crystal & space group & method & hull distance [meV/atom] & atomisation energy per atom [eV atom⁻¹] & electronic DOS g(E$_F$) [per eV per atom] & band-structure Sommerfeld coefficient γ$_{band}$ [mJ/(mol K²)] & theoretical density [g/cm^3] & ΔE$_f$ with SOC [eV atom⁻¹] \\
\hline
cubic Ir$_7$Ta & Fm$\bar{3}$m, no. 225 & r²SCAN & 44 & 7.56 & 0.75 & 14.08 & 21.81 & -0.329 \\